1. C₃Ge₂Si (P3m1): DFT (PBEsol) cell volume (Z = 1) 68.19 Å³
2. Ta₇W (Im3̄m): DFT (PBEsol) volume of the conventional unit cell (Z = 2) 277.1 Å³
3. K₂CdTe₂ (Ibam): PET-MAD-S 1.6 (machine-learned potential) unit-cell volume 761.5 Å³, number of formula units Z 4, volume per atom 38.08 Å³
4. ZnSnO2 (Imma): PBE+D3(BJ) unit cell volume 268.9 Å³, number of formula units Z 4
5. Cs₃Cu₂SnBr₉ (P3̄m1): r²SCAN+rVV10 conventional cell volume (15 atoms) 451.2 Å³
6. chalcopyrite silver gallium ditelluride: r2SCAN meta-GGA unit-cell volume (Z = 4) 489.1 Å³
7. Ta₂NbVN₄ (Pmm2): HSE06 hybrid DFT unit cell volume 81.11 Å³, number of atoms in the cell 8, volume per atom 10.14 Å³
8. ordered HgS₀.₅Se₀.₅ (P3m1): PET-OMat-S (machine-learned potential) conventional cell volume 115.7 Å³, number of atoms in the cell 4
9. C14 HfAl₂ (P6₃/mmc): DFT (PBEsol) cell volume V (12 atoms) 203.0 Å³, volume per atom 16.92 Å³
10. Ba2Ni2Ge (R-3m): r²SCAN+rVV10 unit-cell volume (hexagonal axes, Z = 3) 409.5 Å³, volume per atom 27.30 Å³
11. Ni₂ZrGe (P6₃/mmc): r2SCAN meta-GGA unit cell volume (8 atoms) 113.9 Å³, volume per atom 14.24 Å³
12. YNaS2 (P2/m): DFT (PBEsol) unit cell volume 186.0 Å³, number of formula units Z 2, volume per atom 23.25 Å³